| Formula | Space group | Method | Lattice vibrational entropy at 50 K [J/(mol K)] | Lattice vibrational entropy at 100 K [J/(mol K)] | Lattice vibrational entropy at 200 K [J/(mol K)] | Lattice vibrational entropy at 298 K [J/(mol K)] | Lattice vibrational entropy at 600 K [J/(mol K)] | Lattice vibrational entropy at 1000 K [J/(mol K)] |
|---|---|---|---|---|---|---|---|---|
| KLaFeC6N6 | P-31c, trigonal | DFT (r2SCAN) | 42 | 110 | 228 | 324 | 526 | 694 |
| MnLa4OS6 | P63mc, hexagonal | DFT (r2SCAN) | 53 | 143 | 295 | 402 | 602 | 754 |
| ReCsF6 | R-3, rhombohedral | DFT (r2SCAN) | 57.6 | 120.8 | 209.6 | 272.8 | 399.2 | 498.4 |
| Be2KB3O7 | C2/c, monoclinic | DFT (r2SCAN) | 10 | 42 | 108 | 169 | 324 | 467 |